First-principles data

## Fe3Co2Rh (space group P4/mmm)
r2SCAN + spin-orbit coupling results
dimensionless magnetic hardness (κ): 0.20
spin magnetization μ₀M: 2.25 T

## VCuTe₂ (space group P2₁/m, no. 11)
r2SCAN + spin-orbit coupling results
dimensionless magnetic hardness (κ): 3.12
upper bound on (BH)_max: 13 kJ/m³
spin magnetization μ₀M: 0.25 T